Calculated properties

Task: estimate the r2SCAN+rVV10 result for a Cmcm SrSn(010)/P4mm barium titanate (110) stack (remark: this method failed a lab check: work of separation).
Answer: work of separation 1.03 J/m²

Q: What does r2SCAN+rVV10 give for an I4/mmm Ba2HfS4(001)/Cmcm CsCuO(100) stack?
A: The work of separation is 0.57 J/m², the shortest distance across is 2.43 Å and the interface dipole is 0.57 eV.

Task: estimate the r2SCAN+rVV10 result for an I4/mmm SrGa4(101)/P63/mmc magnesium(0001) stack.
Answer: work of separation 1.37 J/m², shortest distance across 2.64 Å and contact potential 0.695 eV

Q: What does r2SCAN+rVV10 give for a Pnma palladium monogermanide (011)/Fm-3m gold(100) stack?
A: The work of separation is 2.17 J/m², the shortest distance across is 2.43 Å and the contact potential is -0.507 eV.

Q: What does r2SCAN+rVV10 give for rhodium(111) bonded to N-terminated tantalum nitride (10−12) (tungsten carbide structure) (remark: this method failed its lab check)?
A: The work of separation is 2.91 J/m², the work of adhesion (at most twice the metal's surface energy) is 2.91 J/m² and the contact angle is 85 degrees.

Q: What does r2SCAN+rVV10 give for a Fm-3m aluminum(110)/C2/m magnesium metavanadate (001) stack (remark: this method failed a lab check: work of separation)?
A: The work of separation is 1.32 J/m².

Q: What does r2SCAN+rVV10 give for a F-43m boron arsenide (110)/P212121 barium germanate (001) stack?
A: The work of separation is 0.61 J/m², the shortest distance across is 1.45 Å and the interface dipole is 2.10 eV.

Task: estimate the r2SCAN+rVV10 result for Fm-3m YSb(100) on Fm-3m PbS(100) (remark: this method failed a lab check: work of separation).
Answer: work of separation 1.16 J/m²

Q: What does r2SCAN+rVV10 give for a P6/mmm LaGa2(0001)/Cmcm aluminum titanate (011) stack (remark: this method failed a lab check: work of separation)?
A: The work of separation is 1.10 J/m².

Task: estimate the r2SCAN+rVV10 result for an I-42d zinc cyanamide (110)/P63mc cadmium sulfide (11-20) stack.
Answer: work of separation 0.562 J/m², shortest distance across 2.31 Å and interface dipole 0.0859 eV

Task: estimate the r2SCAN+rVV10 result for R-3m Sr3P2O8(0001) on R-3c Al2O3(01-12), fit 2.
Answer: work of separation 1.13 J/m², shortest distance across 1.91 Å and interface dipole -3.63 eV

Q: What does r2SCAN+rVV10 give for a Pm-3m TmAu(110)/Ia-3 gadolinium oxide (110) stack (remark: this method failed a lab check: work of separation)?
A: The work of separation is 1.77 J/m².

Q: What does r2SCAN+rVV10 give for a Cccm SrGa2Te4(010)/F-43m zinc telluride (110) stack?
A: The work of separation is 0.317 J/m², the shortest distance across is 2.80 Å and the interface dipole is -1.19 eV.

Task: estimate the r2SCAN+rVV10 result for gold(001) bonded to iridium oxide (110) (rutile structure).
Answer: work of separation 1.77 J/m², work of adhesion (at most twice the metal's surface energy) 1.77 J/m², contact angle 74 degrees and spacing 1.59 Å

Task: estimate the r2SCAN+rVV10 result for a Fm-3m neodymium antimonide (100)/Im-3m chromium(100) stack.
Answer: work of separation 1.71 J/m², shortest distance across 2.66 Å and contact potential 0.18 eV

Q: What does r2SCAN+rVV10 give for an I41/amd tin(100)/Fm-3m lanthanum(100) stack, coincidence cell 4?
A: The work of separation is 2.12 J/m², the shortest distance across is 3.14 Å and the contact potential is 1.26 eV.

Q: What does r2SCAN+rVV10 give for a P63/mmc rhodium monotelluride (10-10)/Fm-3m silver(110) stack?
A: The work of separation is 1.51 J/m², the shortest distance across is 2.81 Å and the contact potential is 0.581 eV.

Q: What does r2SCAN+rVV10 give for a Fm-3m platinum(111)/P6/mmm YCu5(0001) stack?
A: The work of separation is 4.96 J/m², the shortest distance across is 2.60 Å and the contact potential is 1.61 eV.

Q: What does r2SCAN+rVV10 give for nickel monoaluminide (110) bonded to nickel monosilicide (111) (MnP structure)?
A: The work of separation is 3.04 J/m², the work of adhesion (at most twice the metal's surface energy) is 3.04 J/m², the contact angle is 59 degrees and the spacing is 1.61 Å.

Q: What does r2SCAN+rVV10 give for an I4/mmm diplatinum silicide (100)/Fm-3m calcium telluride (100) stack (remark: this method failed a lab check: work of separation)?
A: The work of separation is 1.12 J/m².

Task: estimate the r2SCAN+rVV10 result for a R-3m PtCoO2(01-12)/P6/mmm vanadium diboride (10-11) stack.
Answer: work of separation 2.29 J/m², shortest distance across 1.49 Å and contact potential 0.22 eV

Task: estimate the r2SCAN+rVV10 result for a Fm-3m scandium monosulfide (100)/Pbcn FeAl3Si2(001) stack.
Answer: work of separation 1.37 J/m², shortest distance across 2.79 Å and contact potential -2.02 eV

Q: What does r2SCAN+rVV10 give for a R-3 La4Ti3O12(01-12)/I-42d CaGeN2(101) stack?
A: The work of separation is 2.39 J/m², the shortest distance across is 2.07 Å and the interface dipole is -0.32 eV.

Task: estimate the r2SCAN+rVV10 result for P42/mnm TiO2(100) on Fm-3m SnTe(100).
Answer: work of separation 0.46 J/m², shortest distance across 2.43 Å and interface dipole 0.80 eV

Q: What does r2SCAN+rVV10 give for a Fm-3m titanium nitride (100)/Pnma germanium selenide (100) stack (remark: this method failed a lab check: work of separation)?
A: The work of separation is 0.81 J/m².

Task: estimate the r2SCAN+rVV10 result for palladium(111) bonded to tantalum pentoxide (110) (B-type pentoxide structure) (remark: this method failed a lab check: a work of adhesion's change between two substrates).
Answer: work of separation 1.23 J/m², work of adhesion (at most twice the metal's surface energy) 1.23 J/m² and contact angle 110 degrees

Q: What does r2SCAN+rVV10 give for a Fm-3m sodium bromide (100)/F-43m gallium nitride (110) stack?
A: The work of separation is 0.38 J/m², the shortest distance across is 2.50 Å and the interface dipole is -0.56 eV.

Q: What does r2SCAN+rVV10 give for a P6/mmm scandium diboride (0001)/Fm-3m aluminum(111) stack?
A: The work of separation is 3.60 J/m², the shortest distance across is 2.12 Å and the contact potential is 1.52 eV.

Q: What does r2SCAN+rVV10 give for a R-3m Ge4As2Te7(0001)/R-3 barium hexafluorostannate (11-20) stack?
A: The work of separation is 0.215 J/m², the shortest distance across is 3.04 Å and the interface dipole is 0.0607 eV.

Task: estimate the r2SCAN+rVV10 result for a P63/mmc zinc(0001)/Pbcn MgTe2O5(010) stack (remark: this method failed a lab check: work of separation).
Answer: work of separation 0.501 J/m²

Q: What does r2SCAN+rVV10 give for Cu3Au(111) bonded to TiO2-terminated strontium titanate (001) (cubic perovskite structure) (remark: this method failed a lab check: a work of adhesion's change between two substrates)?
A: The work of separation is 1.05 J/m², the work of adhesion (at most twice the metal's surface energy) is 1.05 J/m² and the contact angle is 111 degrees.

Task: estimate the r2SCAN+rVV10 result for a Fm-3m lead sulfide (100)/I4/mmm Ca4P2O(001) stack.
Answer: work of separation 0.698 J/m², shortest distance across 2.79 Å and interface dipole 0.936 eV